Task: estimate the r²SCAN+rVV10 result for Cl2 Gd2 Ge1 [P-3m1] (at T = 600 K).
Answer: cubic force at classical thermal amplitudes (% of harmonic) 29, percentage contribution of four-phonon processes to the scattering of heat-carrying phonons 11 and percentage of lattice thermal conductivity from wave-like tunnelling 3

Task: estimate the r²SCAN+U result for B4 La1 Mo3 O12 [R32] (at T = 300 K).
Answer: cubic force at classical thermal amplitudes (% of harmonic) 13, percentage contribution of four-phonon processes to the scattering of heat-carrying phonons 31 and percentage of lattice thermal conductivity from wave-like tunnelling 14

Q: What does r2SCAN give for Na1 O8 Ta3 [Ibam] (at T = 300 K)?
A: The cubic force at classical thermal amplitudes (% of harmonic) is 12, the percentage contribution of four-phonon processes to the scattering of heat-carrying phonons is 13 and the percentage of lattice thermal conductivity from wave-like tunnelling is 24.

Task: estimate the r2SCAN result for Hf2ZrPd4Sb4 [I-42m] (at 300 K).
Answer: cubic force at classical thermal amplitudes (% of harmonic) 16, percentage contribution of four-phonon processes to the scattering of heat-carrying phonons 3 and percentage of lattice thermal conductivity from wave-like tunnelling 1